Task: estimate the r2SCAN meta-GGA result for KCaBO3 (C2/c).
Answer: volume of the conventional unit cell (24 atoms) 321.8 Å³